Computed values

1. InGa5Al2Se8 (P3m1): PET-OMAD-S+D3(BJ) (machine-learned potential) unit-cell volume 376.3 Å³, number of atoms in the cell 16, volume per atom 23.52 Å³
2. rhombohedral As8O13 (R3m, rhombohedral): r2SCAN+D4 unit-cell volume (hexagonal axes, 63 atoms) 1002 Å³
3. TiTaN2 (P63/mmc): r2SCAN unit-cell volume (Z = 2) 80.48 Å³, volume per atom 10.06 Å³
4. orthorhombic Ti3NbCo4Cu2 (Amm2, orthorhombic): r2SCAN unit-cell volume 264.0 Å³, number of formula units Z 2
5. hexagonal Ir9In5B4 (P-62m, hexagonal): r2SCAN unit-cell volume 279.9 Å³, number of atoms in the cell 18
6. tetragonal Sr2C (P4/mmm, tetragonal): r2SCAN unit-cell volume 215.8 Å³, number of formula units Z 2
7. monoclinic ordered Mg0.5Hg0.5S (Cm, monoclinic): r2SCAN unit-cell volume 388.6 Å³, number of atoms in the cell 16
8. α-tantalum hemicarbide: PET-OMat-S (machine-learned potential) unit-cell volume 41.81 Å³, number of formula units Z 1
9. cubic In (indium) (Im-3m, cubic): r2SCAN unit-cell volume 53.16 Å³, number of atoms in the cell 2
10. A15 Nb3Si (Pm-3n, cubic): PBEsol unit-cell volume 129.3 Å³, number of formula units Z 2
11. orthorhombic Sn4Ge3Si3 (Imm2, orthorhombic): PBEsol unit-cell volume 526.0 Å³, number of formula units Z 2, volume per atom 26.30 Å³
12. Cu2Al2TeSeS2 (P1): LDA unit-cell volume 162.8 Å³, number of atoms in the cell 8